Computed values

DFT (r2SCAN) gives trigonal Ru2Ni (P-3m1, trigonal) (+2.4% biaxial strain in the (0001) plane) a resistivity from phonons at 300 K (in the basal plane) of 20.68 μΩ cm, a resistivity from phonons at 300 K (along c) of 31.74 μΩ cm, an electron-phonon coupling constant λ of 1.008 and an electrons' mean free path at 300 K of 2.357 nm. M06-SX gives trigonal In4NP3 (P3m1, trigonal) a calculated band gap of 0.00 eV.